When As₀.₂₉Ge₀.₂₈Te₀.₂₃Se₀.₂ glass is calculated with r²SCAN+rVV10 (remark: a learned potential made the glass; its conductivities tend to be high), the 300 K min. thermal conductivity (Cahill-Pohl) is 0.30 W/mK, the Cahill–Pohl κ_min(T → ∞) is 0.31 W/mK, the longitudinal acoustic (LA) sound velocity vLA is 2.51 km s⁻¹ and the shear wave velocity is 1.37 km s⁻¹.
When Bi₂(SO₄)₃ (C2/c) is calculated with r²SCAN+rVV10, the calculated band gap is 5.01 eV.